First-principles data

At the r2SCAN+U level, CuAu2F12 [C2/c] shows a magnetization of 0.060 T. At the r²SCAN level, Co4Ni15Ge [P4/mmm] shows a magnetization of 0.97 T and a spin polarization of the density of states at the Fermi level of -70 %. At the r²SCAN level, Y3CoGa3Sn2 [P-62m] shows a magnetization of 0.038 T and a spin polarization of the density of states at the Fermi level of 46 %. At the r²SCAN level, K2CuP4O12 [Cc] shows a magnetization of 0.045 T.